PBEsol predicts that SnSi3C2Ge2 (Cm) has a conventional cell volume (16 atoms) of 254.9 Å³ and a volume per atom of 15.93 Å³.

TM predicts that Cs2NaAlBr6 (Fm-3m) has a unit-cell volume of 1246 Å³ and a number of formula units Z of 4.

PET-OMAD-S (machine-learned potential) predicts that rock-salt sodium fluoride (Fm-3m) has a unit cell volume of 100.4 Å³ and a number of atoms in the cell of 8.

WC predicts that Sc2GaN3 (I4/mmm) has a conventional cell volume of 129.6 Å³ and a number of formula units Z of 2.

r2SCAN gives Ti3Mo2Ga3 (P6_3/mcm) a unit cell volume of 256.2 Å³, a number of formula units Z of 2 and a volume per atom of 16.01 Å³.

r2SCAN gives Mg2SnGeAs3P (P1) a volume of the conventional unit cell of 203.6 Å³ and a number of formula units Z of 1.

r²SCAN+rVV10 predicts that NiTiC12F6 (P-3) has a unit cell volume (40 atoms) of 401.6 Å³.

PBE gives In2GaAlO4 (P-31m) a unit cell volume (24 atoms) of 304.8 Å³ and a volume per atom of 12.70 Å³.

MACE-MPA-0 (machine-learned potential) gives otavite (cadmium carbonate) (R-3c) a volume of the unit cell (hexagonal axes) of 359.4 Å³ and a number of atoms in the cell of 30.

MACE-MPA-0 (machine-learned potential) gives Hg3Zn2Te5 (Imm2) a volume of the conventional unit cell of 679.0 Å³, a number of formula units Z of 2 and a volume per atom of 33.95 Å³.

MACE-MPA-0 (machine-learned potential) gives SrAuCuSi2 (F222) a unit cell volume of 379.5 Å³ and a number of formula units Z of 4.

LDA predicts that rock-salt magnesium selenide has a conventional cell volume (Z = 4) of 156.9 Å³.

r²SCAN+rVV10 gives ZnBe3Te4 (I-42m) a cell volume V (Z = 2) of 379.7 Å³.

PBE predicts that Zn2SiS4 (I-4) has a cell volume V (Z = 2) of 288.5 Å³ and a volume per atom of 20.61 Å³.

r²SCAN+rVV10 predicts that LiBaAgTe2 (I-4m2) has a volume of the unit cell of 287.8 Å³, a number of formula units Z of 2 and a volume per atom of 28.78 Å³.

r2SCAN gives ZrNi5Zn7 (Imm2) a volume of the unit cell (26 atoms) of 339.6 Å³.

r2SCAN gives LaCuOS (lanthanum copper oxysulfide) (P4/nmm) a unit-cell volume (Z = 2) of 134.8 Å³ and a volume per atom of 16.85 Å³.

r²SCAN+D3(BJ) predicts that Mg2SnO4 (magnesium orthostannate) (Imma) has a volume of the unit cell (56 atoms) of 632.1 Å³.

AM05 gives ScZrMn4 (F-43m) a conventional cell volume of 324.7 Å³ and a number of formula units Z of 4.

SevenNet-0+D3(BJ) (machine-learned potential) gives HgSiSe (Pmn2_1) (remark: doubtful: it relaxed to a cell whose proportions differ from the given one's by over 8%) a conventional cell volume (6 atoms) of 131.1 Å³.

r2SCAN gives KPtAs (P6_3/mmc) a cell volume V (6 atoms) of 155.9 Å³ and a volume per atom of 25.98 Å³.

r2SCAN gives ScZrCo4 (F-43m) a cell volume (Z = 4) of 315.3 Å³ and a volume per atom of 13.14 Å³.

r2SCAN predicts that Rb3Np2O5F2 (I4/mmm) has a unit cell volume (Z = 2) of 438.5 Å³ and a volume per atom of 18.27 Å³.

r²SCAN+D4 gives ScOAt (Pmmn) a cell volume of 145.7 Å³, a number of atoms in the cell of 6 and a volume per atom of 24.29 Å³.

PBEsol+D3 gives SeO2 (Pmc21) a cell volume (Z = 4) of 164.6 Å³.

r2SCAN gives HfSiAs (I4/mmm) a volume of the conventional unit cell of 212.8 Å³ and a number of atoms in the cell of 12.

r2SCAN gives Zn6S5Se (R3m) a unit-cell volume (hexagonal axes) of 722.9 Å³ and a number of atoms in the cell of 36.

rev-vdW-DF2 predicts that Ba3GeSeS4 (R3m) has a unit cell volume (hexagonal axes, 27 atoms) of 797.9 Å³ and a volume per atom of 29.55 Å³.

r²SCAN+D3(BJ) gives H2SO3 (P1) a conventional cell volume (Z = 2) of 124.7 Å³.

r2SCAN predicts that Co2Pt2Ni3Al7 (P4/mmm) has a volume of the unit cell of 173.0 Å³ and a number of formula units Z of 1.

PET-OMat-S (machine-learned potential) gives Ge2Sn7C (R3m) a cell volume (hexagonal axes) of 896.5 Å³, a number of formula units Z of 3 and a volume per atom of 29.88 Å³.

AM05 gives Ag2HgGeSSe3 (Cm) a conventional cell volume of 404.3 Å³, a number of atoms in the cell of 16 and a volume per atom of 25.27 Å³.